First-principles data

NaPr(SeO4)2 [P-1] by r²SCAN → 5d-projected electron count per Pr site in the occupied bands 1.1, band center ε_5d − E_VBM of occupied Pr states -3.12 eV, 4p-projected electron count per Se site in the occupied bands 1.4, band center ε_4p − E_VBM of occupied Se states -5.26 eV, 2p-projected electron count per O site in the occupied bands 4.9, band center ε_2p − E_VBM of occupied O states -2.14 eV
NiPd [R-3m] by r²SCAN → magnitude of the Pd quadrupole coupling constant 62.9 MHz, highest Pd NQR frequency 18.9 MHz
NaZn2(HPO4)(PO4) [P-1], electrons in the conduction band by r2SCAN with spin–orbit coupling → Seebeck coefficient α for a doping density of 1e+18/cm³ at 900 K -551 μV K⁻¹, Seebeck coefficient α for a doping density of 1e+19/cm³ at 900 K -354 μV K⁻¹, Seebeck coefficient α for a doping density of 1e+20/cm³ at 900 K -170 μV K⁻¹
GaSb, migration of the Pt interstitial, q=0 by r²SCAN → migration barrier for 3D diffusion 0.54 eV
FeCl3 [P1], Mn incorporated on the Fe sublattice (site 1 of 2), substitution level 1/8 by rVV10 → ΔE_sub -0.54 eV
SrSc2S4 [Pnma] by r²SCAN → average self-force constant of Sr 79 N/m, average self-force constant of Sc 130 N/m, average self-force constant of S 111 N/m
Ba2TcH6 [Fm-3m] by r²SCAN → density 4.71 g/cm3
Ca2CrRuO6 [P21/c] by r2SCAN+U and HSE06 → static dielectric constant 21.9
La3CoAl2O9 [P-3m1] by r2SCAN+U shifted to the HSE06 gap → long-wavelength refractive index 2.11, electronic dielectric constant 4.46, real refractive index (589 nm) 2.16, static electronic birefringence 0.002, Δn at 589 nm 0.002, V-number 35
cubic Sc4C3 (110) with a η′-Cu6Sn5 (100) overlayer by r2SCAN+rVV10 (remark: this method failed a lab check: work of separation) → separation work 2.56 J m-2
Ba3Pd2Pt7 [R-3m] by r²SCAN → bare conduction-electron plasma energy E_p 2.85 eV, minimum Drude plasma frequency over polarization directions 1.29 eV, position of the lowest plasmon resonance 11.46 eV, −ε′/ε″ (633 nm) 0.02, solar absorptance of an opaque sample 43 %, visible light transmittance of a 10 nm film 22 %
La2NSeF [C2/m] by PET-MAD-S 1.6 (machine-learned potential) → minimum optical phonon frequency ω_min at the Γ point (imaginary modes negative) 61.32 cm⁻¹
CaSe2O5 [Pbca], N on O's site, site 8c at 0.24 0.13 0.77 by r2SCAN with HSE06 band edges → (3+/2+) level relative to the valence band maximum 0.40 eV, (3+/2+) level's depth below the conduction band minimum 4.50 eV, (2+/+) level relative to the valence band maximum 0.50 eV, (2+/+) level's depth below the conduction band minimum 4.40 eV, (+/0) level relative to the valence band maximum 0.94 eV, (+/0) level's depth below the conduction band minimum 3.96 eV
C15 PrMg2 (110)/SiO2 (100) (I-42d) interface by r2SCAN+rVV10 with HSE06 band edges (remark: this method failed a lab check: a barrier's change between two metals on one substrate; 4f levels left out) → n-type Schottky barrier height 2.55 eV, p-type Schottky barrier height 5.27 eV
Ag2CdSiSe2Te2 [C2] by SevenNet-0+D3(BJ) (machine-learned potential) → minimum optical phonon frequency ω_min at the Γ point (imaginary modes negative) 12.66 cm⁻¹
fluorite-type PtIn2 (111)/rhombohedral InSe (0001) interface by r2SCAN+rVV10 with HSE06 band edges (remark: this method failed a lab check: a barrier's change between two metals on one substrate) → n-type Schottky barrier height -0.26 eV, p-type Schottky barrier height 1.38 eV
Mg6VO8 [Fm-3m] by r2SCAN+U → density 3.64 g/cm3, formation energy with respect to competing phases 25 meV atom⁻¹
Tm3B5O12 [Pmna] by r²SCAN → m_e*[010] 1.3 m₀, electron mass parallel to the a-axis 1.3 m₀, m_e* along c 1.6 m₀
LaCuOTe [P4/nmm] by PBEsol → E_f -1.92 eV per atom
C6H12PON3 [R3m] by r2SCAN+rVV10 → 2p-projected electron count per C site in the occupied bands 2.9, band center ε_2p − E_VBM of occupied C states -6.07 eV, 1s-projected electron count per H site in the occupied bands 0.6, band center ε_1s − E_VBM of occupied H states -5.98 eV, 3p-projected electron count per P site in the occupied bands 1.7, band center ε_3p − E_VBM of occupied P states -5.52 eV
As2Se5 [C2/m] by TM → density of states within about 0.2 eV of the Fermi energy 0.053 states/eV per atom
Zn2AsI [I-42d] by HSE06 → net magnetic moment μ 0.00 μB per atom
Ca3(BO3)2 [Pnnm] by HSE06 → calculated E_g 6.20 eV
Ba6As2PTe [P2_1/c] by r2SCAN+rVV10 → electric field gradient (EFG) V_zz at tellurium nuclei 7.61 ×10²¹ V/m², Te-site field-gradient asymmetry parameter 0.78